DFT results

Crystal, Symmetry, Theory, Result
tetragonal FeRuTa6, I4/mmm, r²SCAN, formation energy relative to the convex hull 38 meV per atom; cohesive energy of the solid 7.49 eV atom⁻¹; N(EF) 0.46 per eV per atom; unenhanced Sommerfeld coefficient γ 8.64 mJ/(mol K²); ρ 15.54 g/cm3; E_form (SOC) -0.166 eV atom⁻¹
hexagonal PrZn5, P6/mmm, r²SCAN, formation energy relative to the convex hull 0.0 meV per atom; N(EF) 0.33 per eV per atom; unenhanced Sommerfeld coefficient γ 4.68 mJ/(mol K²); ρ 7.43 g/cm3
NiPdCu6, P4/mmm, r²SCAN, formation energy relative to the convex hull 23 meV per atom; cohesive energy of the solid 4.04 eV atom⁻¹; N(EF) 0.43 per eV per atom; unenhanced Sommerfeld coefficient γ 8.16 mJ/(mol K²); ρ 9.64 g/cm3
tetragonal Au4Cd2Ce, I4/mmm, r²SCAN, formation energy relative to the convex hull 0.0 meV per atom; cohesive energy of the solid 3.38 eV atom⁻¹; N(EF) 0.44 per eV per atom; unenhanced Sommerfeld coefficient γ 7.35 mJ/(mol K²); ρ 13.32 g/cm3; E_form (SOC) -0.556 eV atom⁻¹
monoclinic IrSe4V, Cm, r²SCAN+rVV10, formation energy relative to the convex hull 8 meV per atom; cohesive energy of the solid 4.53 eV atom⁻¹; N(EF) 0.06 per eV per atom; unenhanced Sommerfeld coefficient γ 0.90 mJ/(mol K²); ρ 7.51 g/cm3; E_form (SOC) -0.633 eV atom⁻¹
monoclinic Co2FeGa4Mn, C2/m, r²SCAN, formation energy relative to the convex hull 92 meV per atom; cohesive energy of the solid 3.71 eV atom⁻¹; N(EF) 0.30 per eV per atom; unenhanced Sommerfeld coefficient γ 5.60 mJ/(mol K²); ρ 8.24 g/cm3
monoclinic Mg3N6TaTi2, C2/m, r²SCAN, formation energy relative to the convex hull 19 meV per atom; cohesive energy of the solid 5.76 eV atom⁻¹; N(EF) 0.21 per eV per atom; unenhanced Sommerfeld coefficient γ 6.0 mJ/(mol K²); ρ 6.00 g/cm3; E_form (SOC) -1.491 eV atom⁻¹
Zr2PdGa8, P4/mmm, r²SCAN, formation energy relative to the convex hull 47 meV per atom; cohesive energy of the solid 3.93 eV atom⁻¹; N(EF) 0.27 per eV per atom; unenhanced Sommerfeld coefficient γ 6.9 mJ/(mol K²); ρ 7.45 g/cm3
monoclinic Cu3InPd6, P2_1/m, r²SCAN, formation energy relative to the convex hull 38 meV per atom; cohesive energy of the solid 4.11 eV atom⁻¹; N(EF) 0.30 per eV per atom; unenhanced Sommerfeld coefficient γ 7.0 mJ/(mol K²); ρ 10.88 g/cm3
tetragonal PSi2V5, I4/mcm, r²SCAN, formation energy relative to the convex hull 62 meV per atom; cohesive energy of the solid 5.17 eV atom⁻¹; N(EF) 0.73 per eV per atom; unenhanced Sommerfeld coefficient γ 13.76 mJ/(mol K²); ρ 5.56 g/cm3
tetragonal CaIn5Mg2, I4/mmm, r²SCAN, formation energy relative to the convex hull 26 meV per atom; cohesive energy of the solid 2.46 eV atom⁻¹; N(EF) 0.38 per eV per atom; unenhanced Sommerfeld coefficient γ 7.12 mJ/(mol K²); ρ 5.65 g/cm3
rhombohedral ordered NiGa0.75Al0.25, R3, r²SCAN, formation energy relative to the convex hull 13 meV per atom; cohesive energy of the solid 4.30 eV atom⁻¹; N(EF) 0.32 per eV per atom; unenhanced Sommerfeld coefficient γ 1.52 mJ/(mol K²); ρ 8.04 g/cm3